First-principles data

formula & space group & theory & electron–phonon coupling constant times mean square phonon energy (r2SCAN, including any spin–orbit correction) [meV²] & ω$_{log}$ (r2SCAN, with any SOC correction) [meV] \\
\hline
MoP2 & Cmc21 & r2SCAN & 218 & 30.3 \\
hafnium tantalum nitride (Hf$_4$TaN$_4$) & I4/m & Eliashberg theory (on r2SCAN's linear response, with PBEsol's spin-orbit correction) & 754 & 25.4 \\